Simulation summary

| compound | space group | functional | result |
|---|---|---|---|
| Y-Rh-Pd-Sn compound Y3Rh2PdSn3 | P-62m | r2SCAN meta-GGA | plasma frequency ω_p 3.5 eV; root-mean-square Fermi velocity 0.51 ×10⁶ m/s; logarithmic moment ω_ln of the Eliashberg function 11 meV; Allen–Dynes root-mean-square phonon frequency ω_2 14 meV; EPC constant λ × second moment of the phonon energy ⟨ω²⟩ 58 meV²; energy below which phonons contribute 50% of the EPC constant λ 13 meV |
| Co-Al compound Co8Al | I4/mmm | DFT (PBEsol) | majority-spin plasma energy 4.5 eV; density of states at the Fermi energy in the majority spin channel 0.19 per eV per atom; λ_ep for majority-spin carriers 0.086; spin-resolved λ_tr for the majority channel 0.087; plasma frequency of the minority-spin carriers 2.4 eV; density of states at the Fermi energy in the minority spin channel 0.90 per eV per atom |
| LaZn4 | Cmcm | r2SCAN meta-GGA | plasma frequency ω_p 3.8 eV; root-mean-square Fermi velocity 0.46 ×10⁶ m/s; logarithmic moment ω_ln of the Eliashberg function 10 meV; Allen–Dynes root-mean-square phonon frequency ω_2 13 meV; EPC constant λ × second moment of the phonon energy ⟨ω²⟩ 90 meV²; energy below which phonons contribute 50% of the EPC constant λ 11 meV |
| CrB-type YSi | Cmcm | r2SCAN meta-GGA | plasma frequency ω_p 3.8 eV; root-mean-square Fermi velocity 0.50 ×10⁶ m/s; logarithmic moment ω_ln of the Eliashberg function 23 meV; Allen–Dynes root-mean-square phonon frequency ω_2 26 meV; EPC constant λ × second moment of the phonon energy ⟨ω²⟩ 180 meV²; energy below which phonons contribute 50% of the EPC constant λ 20 meV |
| Ni-Cu compound NiCu3 | Cmmm | r2SCAN meta-GGA | plasma frequency ω_p 6.0 eV; root-mean-square Fermi velocity 0.58 ×10⁶ m/s; logarithmic moment ω_ln of the Eliashberg function 20 meV; Allen–Dynes root-mean-square phonon frequency ω_2 23 meV; EPC constant λ × second moment of the phonon energy ⟨ω²⟩ 48 meV²; energy below which phonons contribute 50% of the EPC constant λ 22 meV |
| Sr2PdPt3Al4 | P-4m2 | r2SCAN meta-GGA | Drude plasma frequency in the a direction 5.1 eV; plasma frequency ω_p along c 3.4 eV |
| Hf-Ga compound Hf2Ga | I4/mcm | PBEsol + spin-orbit coupling | plasma frequency ω_p 4.1 eV; root-mean-square Fermi velocity 0.38 ×10⁶ m/s; electronic density of states N(E_F) for both spin directions 0.85 per eV per atom; electron-phonon coupling parameter λ_ep 0.50; transport EPC parameter 0.53; energy below which phonons contribute 50% of the transport coupling constant λ_tr 12 meV |
| Zr4C2SbSe | P-6m2 | PBEsol + spin-orbit coupling | Drude plasma frequency in the a direction 4.4 eV; plasma frequency ω_p along c 2.8 eV |
| Ba-Bi compound Ba2Bi | I4/mmm | r2SCAN meta-GGA | plasma frequency ω_p 1.8 eV; root-mean-square Fermi velocity 0.37 ×10⁶ m/s; logarithmic moment ω_ln of the Eliashberg function 5.9 meV; Allen–Dynes root-mean-square phonon frequency ω_2 6.6 meV; EPC constant λ × second moment of the phonon energy ⟨ω²⟩ 15 meV²; energy below which phonons contribute 50% of the EPC constant λ 5.2 meV |
| TiGa2 | I41/amd | r2SCAN meta-GGA | plasma frequency ω_p 3.5 eV; root-mean-square Fermi velocity 0.49 ×10⁶ m/s; logarithmic moment ω_ln of the Eliashberg function 21 meV; Allen–Dynes root-mean-square phonon frequency ω_2 24 meV; EPC constant λ × second moment of the phonon energy ⟨ω²⟩ 130 meV²; energy below which phonons contribute 50% of the EPC constant λ 21 meV |
| YNiIn2 | Cmcm | r2SCAN meta-GGA | Drude plasma frequency in the a direction 4.4 eV; plasma frequency along the b axis 3.5 eV; plasma frequency ω_p along c 3.1 eV |
| Zr2Ni3P3 (zirconium nickel phosphide) | Pnma | DFT (PBEsol) | Drude plasma frequency in the a direction 2.0 eV; plasma frequency along the b axis 2.6 eV; plasma frequency ω_p along c 2.2 eV |
| C15 Pt2La | - | PBEsol + spin-orbit coupling | plasma frequency ω_p 2.7 eV; root-mean-square Fermi velocity 0.39 ×10⁶ m/s; electronic density of states N(E_F) for both spin directions 0.36 per eV per atom; electron-phonon coupling parameter λ_ep 0.23; transport EPC parameter 0.23; energy below which phonons contribute 50% of the transport coupling constant λ_tr 10 meV |
| Hf-Au-Ga compound HfAuGa | P-6m2 | PBEsol + spin-orbit coupling | Drude plasma frequency in the a direction 2.8 eV; plasma frequency ω_p along c 2.3 eV |
| Ta-Ga-Al compound TaGa2Al | I-4m2 | PBEsol + spin-orbit coupling | Drude plasma frequency in the a direction 2.1 eV; plasma frequency ω_p along c 1.5 eV |
| Ag9ZnIn2 | P4/mmm | r2SCAN meta-GGA | plasma frequency ω_p 7.6 eV; root-mean-square Fermi velocity 1.20 ×10⁶ m/s; logarithmic moment ω_ln of the Eliashberg function 8.7 meV; Allen–Dynes root-mean-square phonon frequency ω_2 11 meV; EPC constant λ × second moment of the phonon energy ⟨ω²⟩ 40 meV²; energy below which phonons contribute 50% of the EPC constant λ 9.4 meV |
| Sr4Pd5P5 (strontium palladium phosphide) | Cmcm | DFT (PBEsol) | plasma frequency ω_p 3.2 eV; root-mean-square Fermi velocity 0.48 ×10⁶ m/s; electronic density of states N(E_F) for both spin directions 0.33 per eV per atom; electron-phonon coupling parameter λ_ep 0.36; transport EPC parameter 0.35; energy below which phonons contribute 50% of the transport coupling constant λ_tr 16 meV |
| La3Te2S | P-3m1 | PBEsol + spin-orbit coupling | plasma frequency ω_p 3.8 eV; root-mean-square Fermi velocity 0.48 ×10⁶ m/s; electronic density of states N(E_F) for both spin directions 0.69 per eV per atom; electron-phonon coupling parameter λ_ep 0.37; transport EPC parameter 0.42; energy below which phonons contribute 50% of the transport coupling constant λ_tr 11 meV |
| MgB (magnesium boride) | R-3m | r2SCAN meta-GGA | plasma frequency ω_p 5.8 eV; root-mean-square Fermi velocity 0.83 ×10⁶ m/s; logarithmic moment ω_ln of the Eliashberg function 56 meV; Allen–Dynes root-mean-square phonon frequency ω_2 68 meV; EPC constant λ × second moment of the phonon energy ⟨ω²⟩ 1800 meV²; energy below which phonons contribute 50% of the EPC constant λ 70 meV |
| Ba-Ir-In compound BaIr2In9 | P6/mmm | r2SCAN meta-GGA | plasma frequency ω_p 2.8 eV; root-mean-square Fermi velocity 0.69 ×10⁶ m/s; electronic density of states N(E_F) for both spin directions 0.16 per eV per atom; electron-phonon coupling parameter λ_ep 0.23; transport EPC parameter 0.23; energy below which phonons contribute 50% of the transport coupling constant λ_tr 8.2 meV |
| epsilon-SnAg3 | Pmmn | r2SCAN meta-GGA | plasma frequency ω_p 6.6 eV; root-mean-square Fermi velocity 1.11 ×10⁶ m/s; logarithmic moment ω_ln of the Eliashberg function 9.1 meV; Allen–Dynes root-mean-square phonon frequency ω_2 11 meV; EPC constant λ × second moment of the phonon energy ⟨ω²⟩ 39 meV²; energy below which phonons contribute 50% of the EPC constant λ 9.1 meV |
| MgPt5As | P4/mmm | r2SCAN meta-GGA | plasma frequency ω_p 4.3 eV; root-mean-square Fermi velocity 0.54 ×10⁶ m/s; logarithmic moment ω_ln of the Eliashberg function 12 meV; Allen–Dynes root-mean-square phonon frequency ω_2 14 meV; EPC constant λ × second moment of the phonon energy ⟨ω²⟩ 47 meV²; energy below which phonons contribute 50% of the EPC constant λ 12 meV |
| NiIr2 | Immm | PBEsol + spin-orbit coupling | plasma frequency ω_p 5.7 eV; root-mean-square Fermi velocity 0.40 ×10⁶ m/s; logarithmic moment ω_ln of the Eliashberg function 19 meV; Allen–Dynes root-mean-square phonon frequency ω_2 20 meV; EPC constant λ × second moment of the phonon energy ⟨ω²⟩ 140 meV²; energy below which phonons contribute 50% of the EPC constant λ 19 meV |
| Ca-Cu-Al compound CaCu4Al | Cmmm | r2SCAN meta-GGA | plasma frequency ω_p 6.9 eV; root-mean-square Fermi velocity 0.78 ×10⁶ m/s; logarithmic moment ω_ln of the Eliashberg function 16 meV; Allen–Dynes root-mean-square phonon frequency ω_2 20 meV; EPC constant λ × second moment of the phonon energy ⟨ω²⟩ 140 meV²; energy below which phonons contribute 50% of the EPC constant λ 16 meV |